DFT results

Compound	Space group	Theory	Cell volume V [Å³]	Number of formula units Z
NiFeSiP	P2₁/m	DFT-r2SCAN	93.52	2